{"formula": "V2P", "sg": "Pnnm", "xc": "r2SCAN, harmonic", "ratio of upper to lower edge energy of the lowest-energy phonon gap with the r2SCAN meta-GGA (taken as 1 if gapless)": 1.05, "E_ZPE (r2SCAN) [meV/atom]": 53.2, "vibrational contribution to the entropy at 298 K using the r²SCAN functional [J/(mol K)]": 61.8}
{"formula": "La2CuSbSe4S", "sg": "Pnma", "xc": "r2SCAN+rVV10, harmonic", "ratio of upper to lower edge energy of the lowest-energy phonon gap with the r2SCAN meta-GGA (taken as 1 if gapless)": 1.07, "E_ZPE (r2SCAN) [meV/atom]": 23.3, "vibrational contribution to the entropy at 298 K using the r²SCAN functional [J/(mol K)]": 376.2}
{"formula": "Cd2Ge2As3N", "sg": "C2", "xc": "r2SCAN, harmonic", "ratio of upper to lower edge energy of the lowest-energy phonon gap with the r2SCAN meta-GGA (taken as 1 if gapless)": 1.03, "E_ZPE (r2SCAN) [meV/atom]": 37.2, "vibrational contribution to the entropy at 298 K using the r²SCAN functional [J/(mol K)]": 267.2}
{"formula": "Cd2Ti3O8", "sg": "C2/m", "xc": "r2SCAN, harmonic", "ratio of upper to lower edge energy of the lowest-energy phonon gap with the r2SCAN meta-GGA (taken as 1 if gapless)": 1, "E_ZPE (r2SCAN) [meV/atom]": 65.3, "vibrational contribution to the entropy at 298 K using the r²SCAN functional [J/(mol K)]": 263}
{"formula": "pyrite-type ZnSe2", "sg": "Pa-3", "case": "element: Zn", "xc": "r2SCAN, harmonic", "ratio of upper to lower edge energy of the lowest-energy phonon gap with the r2SCAN meta-GGA (taken as 1 if gapless)": 1.48, "E_ZPE (r2SCAN) [meV/atom]": 24.9, "vibrational contribution to the entropy at 298 K using the r²SCAN functional [J/(mol K)]": 117.0, "average vibrational frequency of Zn (r2SCAN) [1/cm]": 103, "zinc mean force constant ⟨F⟩ calculated with r2SCAN [N/m]": 47, "RMS displacement of Zn along one axis at 0 K (r2SCAN) [Å]": 0.0546}
{"formula": "ScInSe2", "sg": "P6_3/mmc", "xc": "r2SCAN+rVV10, harmonic", "ratio of upper to lower edge energy of the lowest-energy phonon gap with the r2SCAN meta-GGA (taken as 1 if gapless)": 1, "E_ZPE (r2SCAN) [meV/atom]": 23.4, "vibrational contribution to the entropy at 298 K using the r²SCAN functional [J/(mol K)]": 169.6}
{"formula": "NiRh2Zn3", "sg": "P-3m1", "xc": "r2SCAN, harmonic", "ratio of upper to lower edge energy of the lowest-energy phonon gap with the r2SCAN meta-GGA (taken as 1 if gapless)": 1, "E_ZPE (r2SCAN) [meV/atom]": 32.5, "vibrational contribution to the entropy at 298 K using the r²SCAN functional [J/(mol K)]": 189.6}
{"formula": "spinel ZnIn2O4", "sg": "Fd-3m", "case": "element: Zn", "xc": "r2SCAN, harmonic", "ratio of upper to lower edge energy of the lowest-energy phonon gap with the r2SCAN meta-GGA (taken as 1 if gapless)": 1.1, "E_ZPE (r2SCAN) [meV/atom]": 59.6, "vibrational contribution to the entropy at 298 K using the r²SCAN functional [J/(mol K)]": 146.3, "average vibrational frequency of Zn (r2SCAN) [1/cm]": 168, "zinc mean force constant ⟨F⟩ calculated with r2SCAN [N/m]": 125, "RMS displacement of Zn along one axis at 0 K (r2SCAN) [Å]": 0.0417}
{"formula": "SnSiO3", "sg": "P2/c", "xc": "r2SCAN, harmonic", "ratio of upper to lower edge energy of the lowest-energy phonon gap with the r2SCAN meta-GGA (taken as 1 if gapless)": 1.07, "E_ZPE (r2SCAN) [meV/atom]": 79.9, "vibrational contribution to the entropy at 298 K using the r²SCAN functional [J/(mol K)]": 101.0}
{"formula": "Na3GaF6", "sg": "P21/c", "xc": "r2SCAN, harmonic", "ratio of upper to lower edge energy of the lowest-energy phonon gap with the r2SCAN meta-GGA (taken as 1 if gapless)": 1.04, "E_ZPE (r2SCAN) [meV/atom]": 48.0, "vibrational contribution to the entropy at 298 K using the r²SCAN functional [J/(mol K)]": 253, "volumetric heat capacity at 298 K in the harmonic approximation (r2SCAN) [MJ/(m³·K)]": 2.963}
{"formula": "Rh5Sn3", "sg": "Pbam", "xc": "r2SCAN, harmonic", "ratio of upper to lower edge energy of the lowest-energy phonon gap with the r2SCAN meta-GGA (taken as 1 if gapless)": 1, "E_ZPE (r2SCAN) [meV/atom]": 26.2, "vibrational contribution to the entropy at 298 K using the r²SCAN functional [J/(mol K)]": 296.8}
{"formula": "SrCu9Au4", "sg": "I4/mcm", "xc": "r2SCAN, harmonic", "ratio of upper to lower edge energy of the lowest-energy phonon gap with the r2SCAN meta-GGA (taken as 1 if gapless)": 1.05, "E_ZPE (r2SCAN) [meV/atom]": 25.0, "vibrational contribution to the entropy at 298 K using the r²SCAN functional [J/(mol K)]": 543}
{"formula": "Pb15NiS32", "sg": "I4", "xc": "r2SCAN, harmonic", "ratio of upper to lower edge energy of the lowest-energy phonon gap with the r2SCAN meta-GGA (taken as 1 if gapless)": 1.16, "E_ZPE (r2SCAN) [meV/atom]": 30.1, "vibrational contribution to the entropy at 298 K using the r²SCAN functional [J/(mol K)]": 1915}
{"formula": "ordered Hg0.5Zn0.5Se0.5S0.5", "sg": "R3m", "case": "element: Hg", "xc": "r2SCAN, harmonic", "ratio of upper to lower edge energy of the lowest-energy phonon gap with the r2SCAN meta-GGA (taken as 1 if gapless)": 1.14, "E_ZPE (r2SCAN) [meV/atom]": 28.0, "vibrational contribution to the entropy at 298 K using the r²SCAN functional [J/(mol K)]": 80.4, "average vibrational frequency of Hg (r2SCAN) [1/cm]": 58, "mercury mean force constant ⟨F⟩ calculated with r2SCAN [N/m]": 71, "RMS displacement of Hg along one axis at 0 K (r2SCAN) [Å]": 0.0468}
{"formula": "ScVCrSn", "sg": "F-43m", "xc": "harmonic phonons (r2SCAN, with PBEsol+U's Born charges)", "ratio of upper to lower edge energy of the lowest-energy phonon gap with the r2SCAN meta-GGA (taken as 1 if gapless)": 1, "E_ZPE (r2SCAN) [meV/atom]": 33.0, "vibrational contribution to the entropy at 298 K using the r²SCAN functional [J/(mol K)]": 124.8, "C_v (r2SCAN, harmonic, T = 298 K) [J/(mol K)]": 93.6}
{"formula": "LiBC", "sg": "P6_3/mmc", "xc": "r2SCAN, harmonic", "ratio of upper to lower edge energy of the lowest-energy phonon gap with the r2SCAN meta-GGA (taken as 1 if gapless)": 1, "E_ZPE (r2SCAN) [meV/atom]": 118.4, "vibrational contribution to the entropy at 298 K using the r²SCAN functional [J/(mol K)]": 24.9}
{"formula": "RbSc3Hf2N6", "sg": "P-3m1", "case": "element: Rb", "xc": "r2SCAN, harmonic", "ratio of upper to lower edge energy of the lowest-energy phonon gap with the r2SCAN meta-GGA (taken as 1 if gapless)": 1, "E_ZPE (r2SCAN) [meV/atom]": 64.7, "vibrational contribution to the entropy at 298 K using the r²SCAN functional [J/(mol K)]": 232, "average vibrational frequency of Rb (r2SCAN) [1/cm]": 115, "rubidium mean force constant ⟨F⟩ calculated with r2SCAN [N/m]": 72, "RMS displacement of Rb along one axis at 0 K (r2SCAN) [Å]": 0.0431}
{"formula": "anti-CdI2-type Ti2O", "xc": "r2SCAN, harmonic", "ratio of upper to lower edge energy of the lowest-energy phonon gap with the r2SCAN meta-GGA (taken as 1 if gapless)": 1.08, "E_ZPE (r2SCAN) [meV/atom]": 57.9, "vibrational contribution to the entropy at 298 K using the r²SCAN functional [J/(mol K)]": 56.4}
{"formula": "Zr", "sg": "Cmcm", "xc": "r2SCAN, harmonic", "ratio of upper to lower edge energy of the lowest-energy phonon gap with the r2SCAN meta-GGA (taken as 1 if gapless)": 1, "E_ZPE (r2SCAN) [meV/atom]": 22.8, "vibrational contribution to the entropy at 298 K using the r²SCAN functional [J/(mol K)]": 39.8, "expt.": "Zr (P63/mmc): standard entropy = 9.18 cal/(mol K) (298 K)"}
{"formula": "Sc6SiSe5", "sg": "C2/m", "xc": "r2SCAN, harmonic", "ratio of upper to lower edge energy of the lowest-energy phonon gap with the r2SCAN meta-GGA (taken as 1 if gapless)": 1.61, "E_ZPE (r2SCAN) [meV/atom]": 33.9, "vibrational contribution to the entropy at 298 K using the r²SCAN functional [J/(mol K)]": 374}
{"formula": "Ga2AlN3", "sg": "Cmc2_1", "xc": "r2SCAN, harmonic", "ratio of upper to lower edge energy of the lowest-energy phonon gap with the r2SCAN meta-GGA (taken as 1 if gapless)": 1.04, "E_ZPE (r2SCAN) [meV/atom]": 85.1, "vibrational contribution to the entropy at 298 K using the r²SCAN functional [J/(mol K)]": 83.4, "volumetric heat capacity at 298 K in the harmonic approximation (r2SCAN) [MJ/(m³·K)]": 2.495}
{"formula": "CsSnBi", "sg": "Pnma", "xc": "r2SCAN, harmonic", "ratio of upper to lower edge energy of the lowest-energy phonon gap with the r2SCAN meta-GGA (taken as 1 if gapless)": 1.4, "E_ZPE (r2SCAN) [meV/atom]": 12.6, "vibrational contribution to the entropy at 298 K using the r²SCAN functional [J/(mol K)]": 177.6}
{"formula": "Y5AsS4", "sg": "I4/m", "case": "element: Y", "xc": "r2SCAN, harmonic", "ratio of upper to lower edge energy of the lowest-energy phonon gap with the r2SCAN meta-GGA (taken as 1 if gapless)": 1.19, "E_ZPE (r2SCAN) [meV/atom]": 34.5, "vibrational contribution to the entropy at 298 K using the r²SCAN functional [J/(mol K)]": 312, "average vibrational frequency of Y (r2SCAN) [1/cm]": 131, "yttrium mean force constant ⟨F⟩ calculated with r2SCAN [N/m]": 105, "RMS displacement of Y along one axis at 0 K (r2SCAN) [Å]": 0.0404}
{"formula": "W2AlB2", "sg": "P4/mbm", "xc": "r2SCAN, harmonic", "ratio of upper to lower edge energy of the lowest-energy phonon gap with the r2SCAN meta-GGA (taken as 1 if gapless)": 1.44, "E_ZPE (r2SCAN) [meV/atom]": 66.9, "vibrational contribution to the entropy at 298 K using the r²SCAN functional [J/(mol K)]": 92.0}